r²SCAN gives orthorhombic Y₄Rh₃Si [Pmm2] a 11 component of the elastic stiffness tensor in Voigt notation of 108 GPa, a 12 component of the elastic stiffness tensor in Voigt notation of 97.4 GPa, a 13 component of the elastic stiffness tensor in Voigt notation of 76.6 GPa, a 22 component of the elastic stiffness tensor in Voigt notation of 107 GPa, a 23 component of the elastic stiffness tensor in Voigt notation of 79.7 GPa and a 33 component of the elastic stiffness tensor in Voigt notation of 132 GPa.

r²SCAN predicts that hexagonal Y₂Rh₃Zn [P6₃/mmc] has a volume-specific absorption cross-section σ_abs/V of a small sphere in H₂O (400–700 nm) of 13 μm²/μm³ and a volume-specific absorption cross-section σ_abs/V of a small sphere in H₂O (700–1350 nm) of 4.2 μm²/μm³.

r²SCAN gives monoclinic CuCdAlS₃ [Cm] (temperature: 300 K) a median mean free path Λ of thermal energy carriers of 160 nm, a thermal-conductivity-weighted median phonon group velocity of 2.6 km/s and a median τ_ph (heat carriers) of 51 ps.

MACE-MPA-0 (machine-learned potential) gives tetragonal PdRu₈ [I4/mmm] a lowest optical-branch frequency at the BZ center (negative for an imaginary mode) of 113.4 cm-1.

GW (G0W0 from r2SCAN) gives KAlMo2O8 [P-3m1] a computed band gap of 6.80 eV.

ensemble Monte Carlo (on r2SCAN's valleys corrected by HSE06) predicts that monoclinic CaCd₂Te₃ [Cc] has an electron velocity roll-off from the peak field E_p to 2E_p of 31 %, an electron peak velocity v_peak of 1.12 10⁷ cm/s, a field strength at which the electron drift velocity rises to 90% of its maximum of 26 kV/cm, an electron drift mobility in the field direction from Monte Carlo simulation of 440 cm2/V·s, a field strength at which the electron drift velocity v_d peaks of 34 kV/cm and an ensemble-averaged electron energy at a field strength of 100 kV/cm of 0.699 eV.

r2SCAN + SOC predicts that Rb2PbGeO4 [Pmmn] has an E_g (r2SCAN+SOC) of 3.44 eV.

TM predicts that the point defect Co_{Fe} in orthorhombic RuFeSi [Cmcm] (x_Co = 25%) has a DOS within ~0.4 eV of E_F of 0.804 states/eV per atom, a spin polarization near E_F of -19.56 %, a net magnetic moment of the simulation cell (spin only) of 8.005 μB and a largest on-site spin moment of 2.035 μB.

r²SCAN gives perovskite PrScO₃ a V_zz(Sc) of -0.74 ×10²¹ V/m², an asymmetry parameter η of the Sc EFG tensor of 0.87, a magnitude of e²qQ/h at the Sc site of 3.94 MHz and a highest nuclear quadrupole resonance frequency of scandium of 0.776 MHz.

r²SCAN gives rock-salt InN [Fm-3m] a hull distance of 169 meV atom⁻¹, a crystal binding energy relative to isolated atoms of 3.52 eV per atom and a density ρ of 8.48 g/cm³. In the lab, InN (P63mc) shows a cohesive energy of 175.2 kcal/mol and a density of 6.81 g/cm³ (298 K).

TASK predicts that trigonal Ge₂Te₃ [P3̄1m] (ε_[0001] = +1%, uniaxial) has a DOS within ~0.2 eV of E_F of 0.325 states/eV per atom.

r²SCAN predicts that orthorhombic HfTi₆In [Amm2] has a maximum integrated spin magnetization within an atomic sphere of 0.67 μB, a mean spin splitting ⟨ΔE_s⟩ of the filled bands (topmost 1 eV) of 0.044 eV, a mean spin splitting ⟨ΔE_s⟩ of the empty bands (lowest 1 eV) of 0.078 eV, a maximum spin polarisation of the current of 20 % and an energy difference E_non-AM − E_AM between the most stable non-altermagnetic and altermagnetic orders of -16 meV per magnetic atom.

r²SCAN gives La2MgAu3Al4 [P-4m2] a magnitude of e²qQ/h at the Mg site of 6.22 MHz and a highest nuclear quadrupole resonance frequency of magnesium of 1.87 MHz.

PBEsol predicts that orthorhombic LaInAlSn [Pmmm] (remark: doubtful) has a DOS within ~0.2 eV of E_F of 0.601 states/eV per atom and a Fermi-surface average of v_F of 5.511 10⁵ m/s.

r²SCAN gives VMo3Cr4 [Pmmm] a ρ × λ (worst axis) of 11.4 ×10⁻¹⁶ Ω m² and a transport spin polarization P_t of -19 %.

r²SCAN predicts that triclinic CuWO₄ has a vibrational Helmholtz energy A_vib at 50 K of 71 meV atom⁻¹, a vibrational Helmholtz energy A_vib at 100 K of 70 meV atom⁻¹, a vibrational Helmholtz energy A_vib at 200 K of 60 meV atom⁻¹, a vibrational Helmholtz energy A_vib at 298 K of 44 meV atom⁻¹, a vibrational Helmholtz energy A_vib at 600 K of -41 meV atom⁻¹ and a vibrational Helmholtz energy A_vib at 1000 K of -207 meV atom⁻¹.

PBEsol gives Mg4AuCu3 [P4/mmm] a bulk modulus of 81 GPa.

r²SCAN predicts that tetragonal Sr₂CuSi₂O₇ [P4̄2₁m] has a magnitude of e²qQ/h at the Cu site of 103 MHz, a highest nuclear quadrupole resonance frequency of copper of 51.7 MHz, a V_zz(Si) of 3.56 ×10²¹ V/m² and an asymmetry parameter η of the Si EFG tensor of 0.69.

HSE12s predicts that monoclinic Sc₅GeSe₅ [C2/m] has a volume per atom of 22.0 Å³ per atom.

r²SCAN predicts that LaGeSi [Immm] has a La-5d N(E_F) per eV per La atom of 0.49, a La-4f N(E_F) per eV per La atom of 0.15, a Ge-4s N(E_F) per eV per Ge atom of 0.070, a Ge-4p N(E_F) per eV per Ge atom of 0.28 and a Si-3p N(E_F) per eV per Si atom of 0.25.

r2SCAN+U predicts that rhombohedral K₂Co(OH)₆ [R3̄] has a computed E_g (direct) of 2.20 eV.

WC gives Cs2La2TeSe3 [P3m1] (remark: doubtful: it includes the strain energy of another functional's geometry) a heat of formation of -1.71 eV per atom.

r²SCAN gives trigonal Rb₃Mg₂SnF₉ [P3̄m1] a V_zz(Mg) of 0.142 ×10²¹ V/m², an asymmetry parameter η of the Mg EFG tensor of 0.00, a magnitude of e²qQ/h at the Mg site of 0.684 MHz, a highest nuclear quadrupole resonance frequency of magnesium of 0.205 MHz, a V_zz(Sn) of -2.10 ×10²¹ V/m² and an asymmetry parameter η of the Sn EFG tensor of 0.00.

r2SCAN+rVV10 gives MnGeO3 [Pmma] (remark: not the ground state; doubtful: two programs disagree under rVV10) a unit-cell parameter a of 8.210 Å and a unit-cell edge length c of 4.828 Å.

r²SCAN gives hexagonal Ti₅Ge₃ [P6₃/mcm] a mean Bader charge on titanium atoms of 1.11 e and a mean Bader charge on germanium atoms of -1.85 e.

r²SCAN predicts that rhombohedral La₂Rh₇ [R3̄m] (remark: metallic, and in good metals electrons carry most of the heat) has a ratio of bulk modulus to shear modulus of 2.93, a longitudinal wave velocity of 4.82 km/s, a shear wave velocity of 2.33 km/s, an average acoustic velocity of 2.62 km/s, a Debye characteristic temperature of 299 K and a minimum lattice thermal conductivity of 0.77 W m-1 K-1.

r2SCAN+rVV10 predicts that BaSrCu2 [P63mc] has a shear modulus of 9.4 GPa, a tensile modulus of 24.7 GPa, a Poisson ratio of 0.32, a density ρ of 4.49 g/cm³, a bulk modulus of 21.8 GPa and a universal anisotropy index A^U of 1.7.

r2SCAN+rVV10, against HSE06's band edges gives Rb on Sr's site in Sr3PBr3 [I4132] an E_A − E_V of 0.99 eV, an energy separation between the deepest defect level and the nearest band edge of 0.99 eV, an E_peak of the acceptor emission of 1.31 eV and a classical carrier capture barrier ΔE_b of 1.05 eV.

r2SCAN shifted to the HSE06 gap predicts that double half-Heusler Ti₂FeNiSb₂ [I4̄2d] has a computed absorption edge offset above E_g of 0.47 eV, a photon energy at which the direct absorption coefficient reaches 10 μm⁻¹ of 1.78 eV, an α_direct at λ = 589 nm of 59 per μm and a limiting efficiency of a 0.5-micrometre-thick solar cell based on the direct absorption spectrum of 20.4 %.

HSE06 predicts that Ba4TbPd3O12 [C2/m] (remark: 4f moments left out) has a maximum magnitude of the atomic-sphere moment μ(O) of 0.16 μB and a maximum magnitude of the atomic-sphere moment μ(Pd) of 0.12 μB.

r²SCAN predicts that SrPtCuIn5 [Imm2] has an imaginary part of the dielectric constant due to interband transitions at 3 eV of 11 and an imaginary part of the dielectric constant due to interband transitions at 5 eV of 4.8.

r²SCAN gives ScRh2Sn [P4/mmm] a computed band gap of 0.00 eV.